DFT results

| formula | space group | functional | hydrostatic bulk modulus [GPa] |
|---|---|---|---|
| Ba5Si3 | P4/ncc, #130 | r2SCAN | 26.4 |
| YBiO4 | P2/c | r2SCAN | 125 |
| BiAlGeO5 | C2/c, #15 | r2SCAN | 133 |
| Mg3GeN | Pm-3m, #221 | r2SCAN | 86.9 |
| perovskite GdNiO3 | Pnma, #62 | r²SCAN+U | 178 |
| Mg3Ti2O7 | Cmc21, #36 | r2SCAN | 170 |
| ordered Ba0.75Sr2.25AlO4F | P422, #89 | r2SCAN | 99.2 |
| La5Sn2NTe | P4/mmm, #123 | r²SCAN+rVV10 | 61.8 |
| GeNTe | C2/m, #12 | r²SCAN+rVV10 | 11.7 |
| Ta2CrFe | P4/mmm, #123 | r2SCAN | 215 |
| LiGaBr4 | P21/c, #14 | r²SCAN+rVV10 | 13.6 |
| CaYSb | I4/mmm, #139 | r²SCAN+rVV10 | 52.5 |
| Nb2VSe2S4 | P3m1, #156 | r²SCAN+rVV10 | 33.2 |